Simulation summary

| formula | symmetry | system | functional | remark | result |
|---|---|---|---|---|---|
| C14H12CuN4O4 | P2_1/c | - | HSE06 | - | theoretical minimum vertical gap between the valence and conduction bands 4.04 eV |
| LaRh3Si2 | Imma | - | r2SCAN | - | ħω_ph at 50% of cumulative ρ(77 K) 12 meV |
| Cs2RbHoCl6 | P21/c | - | r2SCAN+rVV10 | - | electron effective mass me* at 3° from the (001) normal 1.8 m₀; electron effective mass along [010] 2.4 m₀; conduction-band effective mass at 3° from the a axis 3.4 m₀ |
| Ba3GdFe2O9 | P3m1 | - | r2SCAN+U | - | in-plane (ab) hole effective mass 1.8 m₀ |
| In2Ti5N3 | R-3m | (01-12) surface, ending in In over Ti, Ti, N and TiN | r2SCAN | - | E_vac − EF 3.66 eV |
| CsRb2AuPb3Sn (101) | Pmn2_1 | - | r2SCAN+rVV10 | - | surface formation energy 0.30 J/m2 |
| Sr3Cr2MoO9 | P-3m1 | - | r2SCAN+U | - | shortest Mo–O bond length 1.91 angstrom; shortest Cr–O bond length 1.93 angstrom; shortest Sr–O bond length 2.64 angstrom |
| NiGaO3 | P6_3/mmc | - | SevenNet-0 (machine-learned potential) | - | cell volume per atom 10.4 Å^3/atom |
| L-LiTa3O8 (10-1) | - | outermost layer O, subsurface 2 O and O | r2SCAN | - | energy of occupied surface states above the valence band maximum 0.67 eV; directionally averaged tensile surface stress -1.0 N/m |
| CuTe2O4Br | Pca21 | - | r2SCAN+rVV10 | - | theoretical electronic band gap 2.02 eV |
| ordered Hf0.5Ti0.5Ir | Cmcm | - | r2SCAN | - | worst-axis ρ0λ 15.7 ×10⁻¹⁶ Ω m² |
| Li2MgPb | Fm-3m | - | r2SCAN+SOC | The undoped crystal's own electrons and holes change the coefficient by 10 μV/K or more up to 10²¹ per cm³ at 300 K, up to 10²¹ at 600 K and up to 10²¹ at 900 K, and the second set's often at heavier doping and lower temperature too. Those values hang on the overlap, and on giving electrons and holes the same relaxation time. r2SCAN can close a real gap. HSE06 gives these bands no gap | 300 K thermoelectric power (TEP) without doping 2 uV/K; 600 K thermoelectric power (TEP) without doping 3 uV/K; 900 K thermoelectric power (TEP) without doping 4 uV/K |
| Sr2CuO4 | I4/mmm | at p = 16 GPa | HSE06 | - | theoretical electronic band gap 0.00 eV |
| Ti19.6Ta10.1Ba2.9O67.4 glass | - | - | r2SCAN+rVV10 | a learned potential made the glass | density ρ 5.506 g cm⁻³; Young's modulus E 99.429 GPa; average cation coordination number 5.990; average nearest-neighbor bond length 2.077 angstrom; energy of formation ΔEf -3.237 eV/atom |
| CuNi2Ge4O12 | P-1 | - | r2SCAN+U shifted to the HSE06 gap | - | principal refractive index at 589 nm (15° from b) 1.70; 589 nm refractive index along an indicatrix axis inclined at 42° to a 1.87; 589 nm refractive index along an indicatrix axis inclined at 49° to a 2.58 |
| Ba3Mg2Au4 | C2/m | - | r2SCAN | - | plasma frequency 3.17 eV; root-mean-square Fermi velocity 4.10 ×10⁵ m/s; product of resistivity and mean free path 22.3 ×10⁻¹⁶ Ω m²; lowest Drude plasma frequency 2.70 eV; maximum Drude plasma frequency 3.48 eV; resistivity × MFP along the best axis 19.3 ×10⁻¹⁶ Ω m² |